Computed values

DFT (r2SCAN) run on LaEu2Pt3Pb3 in Amm2 finished: main component Vzz of the EFG tensor at La = -5.13 ×10²¹ V/m², abs(CQ) for La = 25.6 MHz, highest-frequency La NQR line = 5.47 MHz, main component Vzz of the EFG tensor at Eu = 3.13 ×10²¹ V/m²
DFT (r2SCAN) run on Sc4CoRu2In in R-3m finished: main component Vzz of the EFG tensor at Co = 1.64 ×10²¹ V/m², asymmetry parameter η of the Co EFG tensor = 0.01, abs(CQ) for Co = 16.6 MHz, highest-frequency Co NQR line = 3.57 MHz, main component Vzz of the EFG tensor at Ru = -0.96 ×10²¹ V/m², asymmetry parameter η of the Ru EFG tensor = 0.57
DFT (r2SCAN) run on tetragonal Sc4Pd15Bi in P4/mmm, No. 123 finished: main component Vzz of the EFG tensor at Bi = 9.94 ×10²¹ V/m², asymmetry parameter η of the Bi EFG tensor = 0.00, abs(CQ) for Bi = 101 MHz, highest-frequency Bi NQR line = 16.9 MHz
r2SCAN+rVV10 run on tetragonal Cs2HgSiTe4 in I-42m, No. 121 finished: main component Vzz of the EFG tensor at Cs = 9.38 ×10²¹ V/m², asymmetry parameter η of the Cs EFG tensor = 0.60, abs(CQ) for Cs = 0.778 MHz, highest-frequency Cs NQR line = 0.160 MHz, main component Vzz of the EFG tensor at Si = -0.71 ×10²¹ V/m², asymmetry parameter η of the Si EFG tensor = 0.00
DFT (r2SCAN) run on monoclinic Ba2Mg2Zn in C2/c, No. 15 finished: main component Vzz of the EFG tensor at Ba = -4.29 ×10²¹ V/m², asymmetry parameter η of the Ba EFG tensor = 0.83, abs(CQ) for Ba = 24.5 MHz, highest-frequency Ba NQR line = 13.6 MHz, main component Vzz of the EFG tensor at Mg = -0.74 ×10²¹ V/m², asymmetry parameter η of the Mg EFG tensor = 0.96
DFT (r2SCAN) run on orthorhombic Mg2Rh2In in Immm, No. 71 finished: main component Vzz of the EFG tensor at In = 25.6 ×10²¹ V/m², asymmetry parameter η of the In EFG tensor = 0.75, abs(CQ) for In = 478 MHz, highest-frequency In NQR line = 75.9 MHz
DFT (r2SCAN) run on tetragonal Ni3Pd12Zn in P4/mmm, No. 123 finished: main component Vzz of the EFG tensor at Zn = 0.08 ×10²¹ V/m², asymmetry parameter η of the Zn EFG tensor = 0.00, abs(CQ) for Zn = 0.244 MHz, highest-frequency Zn NQR line = 0.073 MHz
r2SCAN+rVV10 run on monoclinic NaSnBrCl2 in P21/m, No. 11 finished: main component Vzz of the EFG tensor at Br = -4.94 ×10²¹ V/m², asymmetry parameter η of the Br EFG tensor = 0.82, abs(CQ) for Br = 36.9 MHz, highest-frequency Br NQR line = 20.4 MHz
r2SCAN+rVV10 run on PbGaBrCl4 in C2/m finished: main component Vzz of the EFG tensor at Pb = 23.6 ×10²¹ V/m², asymmetry parameter η of the Pb EFG tensor = 0.73, main component Vzz of the EFG tensor at Ga = -2.25 ×10²¹ V/m², asymmetry parameter η of the Ga EFG tensor = 0.36, abs(CQ) for Ga = 9.29 MHz, highest-frequency Ga NQR line = 4.74 MHz
r2SCAN+rVV10 run on monoclinic CoPtTe4 in P2/m, No. 10 finished: main component Vzz of the EFG tensor at Co = 2.17 ×10²¹ V/m², asymmetry parameter η of the Co EFG tensor = 0.73, abs(CQ) for Co = 22.0 MHz, highest-frequency Co NQR line = 4.46 MHz
DFT (r2SCAN) run on Ta4NbIn in C2/m finished: main component Vzz of the EFG tensor at Nb = 11.3 ×10²¹ V/m², asymmetry parameter η of the Nb EFG tensor = 0.11, abs(CQ) for Nb = 87.2 MHz, highest-frequency Nb NQR line = 14.5 MHz, main component Vzz of the EFG tensor at In = -3.52 ×10²¹ V/m², asymmetry parameter η of the In EFG tensor = 0.08
r2SCAN+rVV10 run on monoclinic C6H6O2S in P21/c, No. 14 finished: main component Vzz of the EFG tensor at S = -17.9 ×10²¹ V/m², asymmetry parameter η of the S EFG tensor = 0.89, abs(CQ) for S = 30.0 MHz, highest-frequency S NQR line = 16.9 MHz